Calculated properties

| Compound | Symmetry | Method | Result |
|---|---|---|---|
| Bi2MoO8Sb | Cmmm, #65 | r²SCAN+U | shear modulus G 59.2 GPa; Young's modulus 158 GPa; Poisson's ratio 0.33; mass per unit volume 7.50 g/cm³; bulk modulus B 153 GPa; universal anisotropy 4.4 |
| TiV5 | P-1, #2 | DFT-r2SCAN | shear modulus G 56 GPa; Young's modulus 149 GPa |
| AuLaNi | C2/m, #12 | DFT-r2SCAN | shear modulus G 11.7 GPa; Young's modulus 33.6 GPa; Poisson's ratio 0.44; mass per unit volume 9.85 g/cm³; bulk modulus B 83.7 GPa; universal anisotropy 11 |
| Co2Ni4Si3 | Amm2, #38 | DFT-r2SCAN | shear modulus G 90.1 GPa; Young's modulus 238 GPa |